Simulation summary

Cd4ZnHgSe6 [Cm] was studied in LDA, where its conventional cell volume equals 638.2 Å³ and its number of atoms in the cell equals 24. Within r²SCAN+rVV10, GaInMgTe4 [#82] is found to have a conventional cell volume (14 atoms) of 468.0 Å³. Within MACE-MPA-0 (machine-learned potential), TiAl2BaO6 [#155] is found to have a conventional cell volume (hexagonal axes, 30 atoms) of 337.3 Å³. MnIrPtAl [F-43m] was studied in r²SCAN+rVV10, where its conventional cell volume (Z = 4) equals 224.6 Å³. CuZn2As [#225] was studied in PBEsol, where its conventional cell volume (Z = 4) equals 239.8 Å³ and its volume per atom equals 14.99 Å³. Ag2SiS3 [#9] was studied in r²SCAN+rVV10, where its conventional cell volume (24 atoms) equals 484.6 Å³ and its volume per atom equals 20.19 Å³. Within r²SCAN, Sn2SrBaF12 [#166] is found to have a conventional cell volume (hexagonal axes) of 690.5 Å³ and a number of atoms in the cell of 48. Ti2W2SeSTe6 [#6] was studied in rev-vdW-DF2, where its conventional cell volume equals 298.0 Å³ and its number of formula units Z equals 1. Within TM, AgPt3 [#187] is found to have a conventional cell volume of 61.67 Å³ and a number of atoms in the cell of 4. Hg2RbFr3F9 [#164] was studied in r²SCAN, where its conventional cell volume (15 atoms) equals 318.0 Å³. AlIr3V2 [#123] was studied in r²SCAN+SOC, where its conventional cell volume (Z = 1) equals 81.55 Å³ and its volume per atom equals 13.59 Å³. Within AM05, Ba3Ca [Fm-3m] is found to have a conventional cell volume (16 atoms) of 881.2 Å³. Within r²SCAN, Cr2TlK3O8 [#164] is found to have a conventional cell volume (14 atoms) of 250.3 Å³. Within MACE-MPA-0 (machine-learned potential), SrRuO3 [Pnma] is found to have a conventional cell volume of 250.9 Å³ and a number of atoms in the cell of 20. Within PBEsol, GeSi3 [#115] is found to have a conventional cell volume of 165.1 Å³ and a number of formula units Z of 2. Pt3ScB [#221] was studied in PBE, where its conventional cell volume equals 77.01 Å³ and its number of formula units Z equals 1. Within SevenNet-l3i5 (machine-learned potential), PbN3Br [#11] is found to have a conventional cell volume (Z = 2) of 194.5 Å³ and a volume per atom of 19.45 Å³. Sr2Ca2AsBiO [#107] was studied in PBEsol, where its conventional cell volume equals 365.6 Å³, its number of formula units Z equals 2 and its volume per atom equals 26.11 Å³. Within r²SCAN, ZnLi4SeS2 [#119] is found to have a conventional cell volume of 275.4 Å³ and a number of formula units Z of 2. half-Heusler RhZrSb was studied in PBEsol, where its conventional cell volume equals 244.3 Å³ and its number of atoms in the cell equals 12. Pt2CdZnMg2O8 [#44] was studied in r²SCAN+D3(BJ)-ATM, where its conventional cell volume equals 322.3 Å³ and its number of formula units Z equals 2. MnCu2SbS4 [#121] was studied in rMS-RPBEl, where its conventional cell volume (Z = 2) equals 338.8 Å³. Within r²SCAN, ordered InAs0.25Sb0.75 [#7] is found to have a conventional cell volume (16 atoms) of 536.0 Å³ and a volume per atom of 33.50 Å³. Within PBE, Bi4AuBa2 [#38] is found to have a conventional cell volume (14 atoms) of 492.1 Å³.